Simulation summary

Ga4Al3N7 in R3m | hybrid DFT (HSE06) | volume of the unit cell (hexagonal axes, Z = 3) 371.2 Å³ | volume per atom 8.839 Å³
Be2Cd2STe3 in Pmm2 | DFT (r2SCAN) | volume of the unit cell 208.5 Å³ | number of formula units Z 1
Cd3Te2Se in Imm2 | r2SCAN+rVV10 | volume of the unit cell (12 atoms) 388.9 Å³ | volume per atom 32.41 Å³
Fe3Ir8 in C2/m | DFT (r2SCAN) | volume of the unit cell (Z = 2) 301.6 Å³
K4Pd2H6BrCl in Imm2 | DFT-PBEsol | volume of the unit cell (28 atoms) 508.7 Å³ | volume per atom 18.17 Å³
MgAlLuO4 in I4mm | DFT-PBEsol | volume of the unit cell 148.8 Å³ | number of formula units Z 2
FeSbTe4 in P2/m | rev-vdW-DF2 | volume of the unit cell 159.9 Å³ | number of atoms in the cell 6
LaOs2Si2 in I4/mmm | DFT-PBEsol | volume of the unit cell 175.0 Å³ | number of atoms in the cell 10